Computed values

monolayer Bi2Te3 on TiTe2 / r²SCAN+rVV10 / unrelaxed work of separation: 0.250 J/m² / spacing: 3.61 Å / work function of the contact: 5.03 eV / change of vacuum level on adding the sheet: -0.0975 eV
monolayer WSSe (S side down) on ZrSiS / r²SCAN+rVV10 / unrelaxed work of separation: 0.292 J/m² / spacing: 3.299 Å / work function of the contact: 4.863 eV / change of vacuum level on adding the sheet: -0.651 eV